Simulation summary

r²SCAN run on Ga2 Ir1 Pt1 in P4/mmm finished: interband ε_2 at 3 eV = 14, interband ε_2 at 5 eV = 7.5
r²SCAN run on C2 Ge1 Nb4 Sn1 in P-6m2 finished: interband ε_2 at 0.5 eV = 49, interband ε_2 at 0.75 eV = 52, interband ε_2 at 1 eV = 45, interband ε_2 at 1.25 eV = 36, interband ε_2 at 1.5 eV = 22, interband ε_2 at 2 eV = 18